crystal; space group; functional; remark; result
Ti6CN5; C2/m; PBE; -; cell volume V (Z = 2) 232.2 Å³
Au8Ag7SrF32; I422; PBE0; -; cell volume V (96 atoms) 1517 Å³
SnCe; I41/amd; MACE-MPA-0 (machine-learned potential); -; "cell volume V 217.5 Å³; number of formula units Z 4"
Li2FeMn3O8; R-3m; PBE+U; -; "cell volume V (hexagonal axes) 442.7 Å³; number of formula units Z 3"
PdNiCa2; Fm-3m; PET-OMat-S (machine-learned potential); -; "cell volume V 337.0 Å³; number of atoms in the cell 16; volume per atom 21.06 Å³"
Mn2ZnO3; Imm2; r2SCAN+U; -; "cell volume V 153.1 Å³; number of formula units Z 2"
GaInCs2O4; I-4; r2SCAN; -; "cell volume V 310.9 Å³; number of formula units Z 2; volume per atom 19.43 Å³"
YAsS; P4/nmm; r2SCAN; -; "cell volume V 124.0 Å³; number of formula units Z 2"
MoZrN2; P-6m2; PBE; -; "cell volume V 90.24 Å³; number of formula units Z 2"
RuZr6TeSe; P-6; LDA; -; cell volume V (9 atoms) 179.0 Å³
In2Ca; P63/mmc; LDA; -; "cell volume V 150.6 Å³; number of formula units Z 2; volume per atom 25.10 Å³"
Zn2Fe2OTe3; C222; r2SCAN; doubtful: it relaxed to a cell whose proportions differ from the given one's by over 8%; "cell volume V 366.3 Å³; number of formula units Z 2"
BAlP2; R3m; PET-OMat-S+D3(BJ) (machine-learned potential); -; cell volume V (hexagonal axes, Z = 3) 188.1 Å³
Nb3GaSi5; P3121; r2SCAN; -; cell volume V (Z = 3) 401.2 Å³
Mg3NCl2I; Pm; LDA; -; cell volume V (7 atoms) 157.7 Å³
VHfCS; P-6m2; r2SCAN; -; "cell volume V 104.5 Å³; number of atoms in the cell 8"
Al3Co; P63/mmc; r2SCAN; -; "cell volume V (Z = 2) 110.0 Å³; volume per atom 13.75 Å³"
Y4CoCuS2; Pm; MACE-MPA-0 (machine-learned potential); -; "cell volume V 170.6 Å³; number of atoms in the cell 8"
NiPdSb4; P21/c; r2SCAN; -; cell volume V (12 atoms) 262.0 Å³
CaMgScWO6; Cm; r2SCAN; -; "cell volume V (20 atoms) 231.3 Å³; volume per atom 11.56 Å³"
Al4TeS3; Pm-3m; PBEsol; -; "cell volume V 152.7 Å³; number of formula units Z 1"
OsN2F3; C2/c; r2SCAN; -; cell volume V (Z = 4) 338.6 Å³
Bi2Pd2Ba; P4/mmm; PBEsol; -; cell volume V (Z = 1) 133.1 Å³
Ti2ScNaN4; R-3m; r2SCAN; -; cell volume V (hexagonal axes, Z = 3) 259.2 Å³
GaSc2N; R-3m; r2SCAN; -; "cell volume V (hexagonal axes) 187.8 Å³; number of atoms in the cell 12"
WSe3; P-421m; PBE+D3(BJ); -; "cell volume V (Z = 4) 536.5 Å³; volume per atom 33.53 Å³"
In3AlS6; I41/amd; r2SCAN+rVV10; -; "cell volume V 1802 Å³; number of formula units Z 8"
ZrGeSi; C2/c; PBEsol; -; "cell volume V (Z = 4) 202.7 Å³; volume per atom 16.89 Å³"
Cs2LaF5; Pnma; r2SCAN; -; cell volume V (Z = 4) 697.0 Å³
KBCl4; P63; PBE; -; "cell volume V 375.5 Å³; number of formula units Z 2"
Cu2HgGeTe3S; Cm; PBEsol; -; "cell volume V 411.0 Å³; number of atoms in the cell 16"
Ni4MgSc5; P4/mmm; r2SCAN; -; cell volume V (10 atoms) 172.4 Å³